r2SCAN gives Pd2Pt4In2B in I4/mmm an average volume per atom of 15.3 Å3/atom.

r2SCAN predicts that Cu4Au3Ga4 in P1 has a Ga 4p electron count per atom (filled states) of 2.4 and an occupied Ga 4p band center relative to the Fermi level of -4.35 eV.